1. Fe8Sb (space group R-3): DFT (r2SCAN) unit-cell volume (hexagonal axes, Z = 3) 341.0 Å³
2. CaLaScO4 (space group I4mm): DFT-LDA unit cell volume (Z = 2) 194.9 Å³